Computed values

Task: estimate the rev-vdW-DF2 result for rhombohedral WS$_{2}$.
Answer: K$_{0}$ 59 GPa
When WS2 (P63/mmc) is measured, the bulk modulus is 61 GPa.

Q: What does HSE06 give for Ta4AuC3 (P63/mmc)?
A: The K$_{0}$ is 274 GPa.

Q: What does r²SCAN give for SrLaMgTaO$_{6}$ (P2$_{1}$)?
A: The K$_{0}$ is 149 GPa.

Q: What does r²SCAN give for PrAgAl$_{2}$ (R$\bar{3}$m)?
A: The K$_{0}$ is 83 GPa.

Q: What does r²SCAN give for ScMgRh4In2 (P4/mmm)?
A: The K$_{0}$ is 159 GPa.

Q: What does r2SCAN+rVV10 give for Hg$_{3}$BeSe$_{4}$ (I$\bar{4}$2m)?
A: The K$_{0}$ is 59 GPa.

Q: What does r²SCAN give for Ti$_{4}$Cu$_{8}$Al$_{3}$Sb (Pm$\bar{3}$m)?
A: The K$_{0}$ is 144 GPa.

Task: estimate the r²SCAN result for Ti$_{2}$FeAl$_{3}$ (P6$_{3}$/mmc).
Answer: K$_{0}$ 126 GPa

Q: What does PET-OMAD-S (machine-learned potential) give for HgInPSe (R3m)?
A: The K$_{0}$ is 56 GPa.

Task: estimate the r2SCAN+U result for NiMnTeO$_{6}$ (P4$_{2}$nm).
Answer: K$_{0}$ 207 GPa

Q: What does r²SCAN give for Sn(AsO4)F (Pnma)?
A: The K$_{0}$ is 54 GPa.

Q: What does r²SCAN give for MgGa$_{2}$TiO$_{6}$ (R3)?
A: The K$_{0}$ is 205 GPa.

Task: estimate the r2SCAN+rVV10 result for Na$_{4}$Ge$_{2}$Se$_{5}$ (P$\bar{1}$).
Answer: K$_{0}$ 27 GPa

Task: estimate the r2SCAN+rVV10 result for C$_{6}$H$_{3}$O$_{3}$NI$_{2}$ (P$\bar{1}$).
Answer: K$_{0}$ 14 GPa

Q: What does r²SCAN give for HfVP (Pnma)?
A: The K$_{0}$ is 195 GPa.

Task: estimate the HSE06 result for Ca2AgCd (Fm-3m).
Answer: K$_{0}$ 33 GPa